Simulation summary

| Formula | Symmetry | Case | Theory | Remark | Result | measured |
|---|---|---|---|---|---|---|
| Fe2CrO5 | Cmcm | - | r²SCAN+U | - | me* 15.00 m₀ | - |
| interface between a-Si₀.₇Sn₀.₃O₂ and 4H-SiC | - | - | r²SCAN with hybrid band edges | a learned potential made the glass; this method failed a lab check: barrier for electrons | conduction-band edge of Si₀.₇Sn₀.₃O₂ above that of 4H-SiC 0.592 eV | - |
| monoclinic In₃NpBr₆ | P2₁/c | - | r²SCAN+U | - | E above hull 37 meV per atom; crystallographic density Dx 4.76 g/cm³ | - |
| rhombohedral InAlSb₂ | R3m | substitutional Si impurity at the Al site | r²SCAN+rVV10 with HSE06 band edges | - | zero-phonon line for hole capture in charge state 0 0.99 eV; reorganization energy for hole capture by the q = 0 defect 0.15 eV; mean phonon energy of the q → q + 1 hole-capture transition with q = 0 22 meV; lower bound on the HR factor for hole capture at charge 0 6.7; classical activation energy for non-radiative capture of a hole by the defect with charge 0 1.18 eV; PL band maximum ħω_max for radiative capture of a VBM hole in charge state 0 0.84 eV | - |
| orthorhombic LiMnAsO₄ | Pnma | - | r²SCAN with spin–orbit coupling | - | magnetic anisotropy constant K 0.039 MJ/m³; magnetocrystalline anisotropy energy 0.020 meV per magnetic atom | - |
| rhombohedral Hf₂Nb₂TiC₅ | R3m | - | optB88-vdW | - | DOS within ~0.4 eV of EF 0.290 states/eV per atom | - |
| chalcopyrite ZnGeSb₂ | I4̄2d | - | r²SCAN+rVV10 | - | E above hull 15 meV per atom; energy of cohesion 2.86 eV per atom; crystallographic density Dx 5.65 g/cm³; ΔHf (incl. SOC) -0.027 eV per atom | - |
| hexagonal Ca₂IrAl₃ | P6₃/mmc | - | r2SCAN | - | λe-ph 0.41; Σλ_ν/λ for the three lowest phonon branches (ν = 1–3) 11 %; superconducting transition temperature 0.48 K; Tc^aniso 0.66 K; superconducting transition temperature from the McMillan formula 0.55 K; superconducting transition temperature from the Allen–Dynes formula 0.56 K | - |
| TiW(110) [bcc (110)] grown on ZnSe(110) | - | - | r²SCAN+rVV10 | - | shortest nearest-neighbor distance across the interface 2.55 Å; interfacial dipole 0.42 eV | - |
| GdOCl | P4/nmm | at 600 K | r2SCAN | - | 100 × F_cubic/F_harmonic at classical thermal displacements 18; % of heat-carrying phonon scattering from 4ph processes 16; coherences' conductivity κC as a percentage of total lattice thermal conductivity 8 | - |
| SrMnF4 | I41/a | - | r²SCAN+U | - | me* in the ab plane 0.55 m₀; electron effective mass along the c axis 0.56 m₀ | - |
| orthorhombic La₂IrZn | Amm2 | - | r2SCAN | - | Vzz at the Zn nucleus 5.68 ×10²¹ V/m²; Zn quadrupolar asymmetry parameter ηQ 0.57; absolute value of the nuclear quadrupole coupling constant of zinc 16.8 MHz; highest-frequency Zn NQR line 4.77 MHz | - |
| sinoite (Si₂N₂O) | - | substitutional C impurity at the N site paired with the O vacancy | r2SCAN | - | binding energy Eb (C_N× + V_O•• -> (C_N–V_O)••, positive means attraction) 0.05 eV; binding energy Eb (C_N× + V_O• -> (C_N–V_O)•, positive means attraction) 0.96 eV; binding energy Eb (C_N× + V_O× -> (C_N–V_O)×, positive means attraction) 0.23 eV; binding energy Eb (C_N′ + V_O× -> (C_N–V_O)′, positive means attraction) 0.23 eV; binding energy Eb (C_N′ + V_O′ -> (C_N–V_O)′′, positive means attraction) -0.43 eV | - |
| hexagonal Mn₆Si₂B | P6̄2m | - | r²SCAN with spin–orbit coupling | - | magnetic anisotropy constant K -0.090 MJ/m³; magnetocrystalline anisotropy energy -0.010 meV per magnetic atom; magnetization due to electron spin 1.92 T | - |
| CuNb3O8 | P21/c | Cu on Nb's site, site 4e at 0.25 0.75 0.42 | r²SCAN with HSE06 band edges | further charges may be stable | 300 K emission peak width (FWHM) for capture of a VBM hole by the -4 charge state 0.27 eV | - |
| CaSO₄(001)/ZrSiO₄(100) interface | - | - | r²SCAN+rVV10 with HSE06 band edges | - | valence-band edge of CaSO₄ above that of ZrSiO₄ 0.472 eV; conduction-band edge of CaSO₄ above that of ZrSiO₄ 2.20 eV | - |
| Mn2CoB2 | Cmmm | - | r2SCAN | - | plasma frequency 4.52 eV; square root of the mean-square Fermi velocity 4.61 ×10⁵ m/s; ρ0 × λ 11.8 ×10⁻¹⁶ Ω m²; minimum plasma energy ħω_p 4.23 eV; highest plasma frequency ωp in any direction 4.87 eV; ρ0λ along the best axis 10.5 ×10⁻¹⁶ Ω m² | - |
| La3Rh7Zn2 | R-3m | - | r2SCAN | - | ε2 at 3 eV excluding the intraband (Drude) term 16; ε2 at 5 eV excluding the intraband (Drude) term 7.9 | - |
| AlP(110)/ZnSnO₃(112̄0) interface | - | - | r²SCAN+rVV10 with HSE06 band edges | - | valence-band edge of AlP above that of ZnSnO₃ 1.64 eV; conduction-band edge of AlP above that of ZnSnO₃ 0.76 eV | - |
| InGa6As5Sb2 | Imm2 | - | r2SCAN | without LO-TO splitting | top zone-centre optical mode 266 cm-1 | - |
| rock salt SrSe | Fm3̄m | - | r²SCANh | without LO-TO splitting | top zone-centre optical mode 137 cm-1 | zone-centre TO phonon = 141 cm⁻¹ |
| cubic CaCu₆O₈ | Fm3̄m | - | r2SCAN | - | average vibrational frequency of the calcium atoms 275 cm-1; average vibrational frequency of the copper atoms 233 cm-1; average vibrational frequency of the oxygen atoms 444 cm-1 | - |
| Tl2TaF7 | C2/c | - | r2SCAN | - | Vzz at the Tl nucleus -5.64 ×10²¹ V/m²; Tl quadrupolar asymmetry parameter ηQ 0.94; Vzz at the Ta nucleus -18.7 ×10²¹ V/m²; Ta quadrupolar asymmetry parameter ηQ 0.63; absolute value of the nuclear quadrupole coupling constant of tantalum 1430 MHz; highest-frequency Ta NQR line 294 MHz | - |
| Fm-3m SrF2(110) on P21/c XeF4(10-2) | - | - | r²SCAN+rVV10 | - | work of separation 0.58 J m⁻²; shortest nearest-neighbor distance across the interface 2.33 Å; interfacial dipole -2.49 eV | - |
| calcite-type ScBO₃ | R3̄c | O vacancy, defect formation energy minimized over growth conditions | r²SCAN with HSE06 band edges | - | ΔEf(q = -4) with the Fermi energy at the VBM 27.10 eV | - |
| F-43m YPtSb(110) on Fd-3m Si(110) | - | - | r²SCAN+rVV10 | - | work of separation 2.02 J m⁻²; shortest nearest-neighbor distance across the interface 2.40 Å; interfacial dipole -1.27 eV | - |
| orthorhombic CeNiSnH | Pnma | - | r2SCAN | - | R at λ = 450 nm 42 %; R at λ = 550 nm 46 %; R at λ = 633 nm 48 %; R at λ = 650 nm 49 % | - |
| C30H30N6O4 | P-1 | - | r²SCAN+rVV10 | - | me* 16.00 m₀ | - |
| (114̄)-oriented monoclinic Zn₄MnTe₅ surface | Cm | Zn₄MnTe₅-terminated, with Zn₄MnTe₅ beneath, from the bulk band edges | r²SCAN+rVV10 | - | surface electron affinity χ 3.52 eV | - |
| orthorhombic Ba₅Ti₂As₆ | Pbam | - | r²SCAN+rVV10 | - | Vzz at the Ti nucleus -2.04 ×10²¹ V/m²; Ti quadrupolar asymmetry parameter ηQ 0.75; absolute value of the nuclear quadrupole coupling constant of titanium 12.2 MHz; highest-frequency Ti NQR line 2.46 MHz | - |
| monoclinic Sr₁₈La₂MgRu₉O₄₀ | C2/m | - | r2SCAN | - | μ0M 0.22 T; spin polarisation at the Fermi level -99 % | - |
| monoclinic Zn₃TeSe₂ | Cc | - | r²SCAN+rVV10 | - | closest Zn–Se contact distance 2.44 Å; closest Zn–Te contact distance 2.60 Å | - |